compound & space group & system & functional & remark & semilocal ionisation potential IP = E_vac − E_V [eV] & E_vac − E_CBM (semilocal DFT) [eV] \\
\hline
chalcopyrite silver indium sulfide & - & (101) surface, against: CdS & r²SCAN+rVV10 & - & 5.88 & 5.01 \\
monoclinic Bi2(SeO3)2(SeO4) & C2/c, No. 15 & (110) surface & r²SCAN+rVV10 & - & 7.32 & 3.30 \\
rhombohedral Cs2Ba2SrO4 & R-3m, No. 166 & (0001) surface & r²SCAN+rVV10 & - & 1.67 & -0.33 \\
Cs12HfSiTe2F16 & R-3m & (0001) surface & r²SCAN+rVV10 & about 0.9 eV less on a face of like energy; the crystal distorts in a learned potential & 3.64 & 0.93 \\
Ge7Se12F4 & I-4 & (001) surface & r²SCAN+rVV10 & - & 7.12 & 5.69 \\
tetragonal ZnBeTe2 & I-42d, No. 122 & (110) surface & r²SCAN+rVV10 & - & 5.38 & 3.17 \\
triclinic V2Mo2O11 & P1, No. 1 & (1-10) surface & r²SCAN+rVV10 & - & 8.15 & 6.49 \\
KBO2 & R-3c & (01-12) surface, atoms: as cut & r²SCAN+rVV10 & - & 4.20 & -0.64 \\
trigonal Mg2Ga4O2S5Cl2 & P-3m1, No. 164 & (0001) surface & r²SCAN+rVV10 & - & 8.58 & 7.51 \\
chalcopyrite copper gallium sulfide & - & (110) surface, against: water & r²SCAN+rVV10 & - & 5.36 & 4.08 \\
monoclinic ScP5 & P2_1/m, No. 11 & (100) surface, against: InP & r²SCAN+rVV10 & - & 5.23 & 4.87 \\